Calculated properties

Crystal & Symmetry & Theory & Result \\
\hline
Au$_{3}$Ga$_{2}$Y$_{2}$ & C2/m & r²SCAN & volume 20.0 Å³/atom \\
yttrium mononitride & P6$_{3}$/mmc & r²SCAN & rms displacement at 298 K (Y, c) 0.060 Å; rms displacement at 298 K (Y, perpendicular to c) 0.067 Å; rms displacement at 298 K (N, c) 0.073 Å; rms displacement at 298 K (N, perpendicular to c) 0.078 Å \\